Computed values

With DFT (r2SCAN), we obtain for Co6H (space group P-31m) a cell volume V (Z = 1) of 65.87 Å³.
With PET-OMat-S (machine-learned potential), we obtain for ZrCoZnIn (space group F-43m) a unit cell volume (16 atoms) of 264.6 Å³.
With DFT (LDA), we obtain for Li2NbOsO6 (space group R3) a unit cell volume (hexagonal axes, 30 atoms) of 300.0 Å³.
With r²SCAN+D3(BJ)-ATM, we obtain for NbTi3Ge2 (space group I4mm) a cell volume V of 192.8 Å³ and a number of atoms in the cell of 12.
With r²SCAN+U, we obtain for CsCeIn2I6 (space group R3) a unit-cell volume (hexagonal axes, Z = 3) of 1539 Å³.
Calculations on C10H17N5O5 (space group P21) with r²SCAN+rVV10 yield a unit cell volume of 632.7 Å³, a number of formula units Z of 2 and a volume per atom of 8.550 Å³.
Calculations on Mn2Pd2Ni3 (space group C2/m) with PET-OMat-S (machine-learned potential) yield a unit cell volume of 182.4 Å³ and a number of atoms in the cell of 14.
With DFT (r2SCAN), we obtain for KInMoWO8 (space group P3m1) a unit cell volume of 213.3 Å³ and a number of formula units Z of 1.
Calculations on MnCu14Ge (space group P4/mmm) with hybrid DFT (HSE06) yield a cell volume V (Z = 1) of 199.2 Å³.
Calculations on Sc5InN6 (space group Cmmm) with MACE-MPA-0 (machine-learned potential) yield a conventional cell volume of 280.8 Å³ and a number of atoms in the cell of 24.
With PET-OMAD-S (machine-learned potential), we obtain for Lu2PtPd (space group Fm-3m) a cell volume (16 atoms) of 310.6 Å³.
With DFT (r2SCAN), we obtain for Hf3RhIr2Al3 (space group P-62m) a unit cell volume (9 atoms) of 152.1 Å³.
With DFT (r2SCAN), we obtain for Ca6Fe2O (space group Fm-3m) (remark: doubtful: the run may have ended in a false, metastable or unconverged electronic or spin state) a unit cell volume of 966.3 Å³ and a number of atoms in the cell of 36.
With TM, we obtain for W2RuNi (space group P4/mmm) a unit cell volume of 55.61 Å³, a number of atoms in the cell of 4 and a volume per atom of 13.90 Å³.
With DFT (r2SCAN), we obtain for Lu12OsTa3O28 (space group C2) a unit cell volume (Z = 2) of 1115 Å³.
With r²SCAN+rVV10, we obtain for Tl3BiSb2Te6 (space group C2/m) a unit cell volume of 810.0 Å³, a number of atoms in the cell of 24 and a volume per atom of 33.75 Å³.
Calculations on K2Pb2Se3 (space group C2/c) with r²SCAN+rVV10 yield a conventional cell volume (28 atoms) of 966.0 Å³.
With DFT (LDA), we obtain for Al3BN2Sb2 (space group Cm) a volume of the unit cell of 248.3 Å³ and a number of atoms in the cell of 16.
Calculations on BaCuIrAs2 (space group I-4m2) with SevenNet-l3i5 (machine-learned potential) yield a conventional cell volume of 215.0 Å³, a number of atoms in the cell of 10 and a volume per atom of 21.50 Å³.
Calculations on Co3H (space group Immm) with DFT (r2SCAN) yield a volume of the conventional unit cell (8 atoms) of 68.16 Å³.
Calculations on rock-salt PbTe (space group Fm-3m) with MACE-MPA-0 (machine-learned potential) yield a unit-cell volume of 283.0 Å³ and a number of atoms in the cell of 8.
Calculations on GeSiP2N6 (space group C2/c) with DFT (r2SCAN) yield a unit cell volume of 352.0 Å³, a number of formula units Z of 4 and a volume per atom of 8.800 Å³.
With SG4, we obtain for Mg2ZrN2 (space group P-3m1) a cell volume of 67.26 Å³ and a number of atoms in the cell of 5.
Calculations on K2LiHgF6 (space group Fm-3m) with DFT (LDA) yield a cell volume (Z = 4) of 538.8 Å³ and a volume per atom of 13.47 Å³.
Calculations on B2 ScIr with RPBE yield a volume of the unit cell of 34.38 Å³ and a number of atoms in the cell of 2.
Calculations on WVS3Se (space group P3m1) with r²SCAN+rVV10 yield a volume of the conventional unit cell (Z = 1) of 110.8 Å³ and a volume per atom of 18.46 Å³.
Calculations on Hf4C3N (space group Pm-3m) with DFT (PBE) yield a unit cell volume (8 atoms) of 98.55 Å³ and a volume per atom of 12.32 Å³.
Calculations on BaIrCu2 (space group R-3m) with DFT (r2SCAN) yield a volume of the unit cell (hexagonal axes) of 258.7 Å³, a number of formula units Z of 3 and a volume per atom of 21.56 Å³.
Calculations on MgZnO2 (space group Cm) with DFT (PBEsol) yield a unit cell volume of 283.9 Å³ and a number of atoms in the cell of 24.
With DFT (r2SCAN), we obtain for Ca(AsF3)(AsF6)2 (space group P2_12_12_1) a cell volume of 1138 Å³ and a number of formula units Z of 4.
With BEEF-vdW, we obtain for SrMgTaPt2 (space group I-4m2) a cell volume (10 atoms) of 222.8 Å³.
With DFT (PBEsol), we obtain for silver gallium sulfide (AgGaS2) (space group Pmn2_1) a unit cell volume of 171.8 Å³, a number of formula units Z of 2 and a volume per atom of 21.48 Å³.